Within r²SCAN, tetragonal Rb2SrP4O12 (space group I-4) is found to have an electron effective mass mn* (density of states) of 0.52 m0, a 300 K effective density of conduction-band states NC of 9.5e+18 cm⁻³, an energy of the next conduction band above the lowest one of 1.90 eV, a valence-band hole effective mass of 25 m0, a hole DOS effective mass of 23 m0 and a VB effective density of states at 300 K of 2.7e+21 cm⁻³. Within PET-OMAD-S (machine-learned potential), rhombohedral Zr2CO (space group R3m) is found to have a G_Hill of 97.14 GPa, a VRH Young's modulus of 248.6 GPa, an elastic stiffness constant C11 of 343.4 GPa, an elastic stiffness constant C12 of 101.7 GPa, an elastic stiffness constant C13 of 103.5 GPa and an elastic stiffness constant C33 of 392.4 GPa.